Simulation summary

* Cd$_x$Mg$_{1-x}$GeAs$_2$ (x = 0.75) (I$\bar{4}$2d), randomly mixed alloy: HSE06 calculated bandgap bowing coefficient b 0.02 eV